Simulation summary

Q: What does r2SCAN meta-GGA give for hexagonal SrRuO3 (SRO) (space group #187)?
A: The total spin moment is 0.00 μB/formula unit.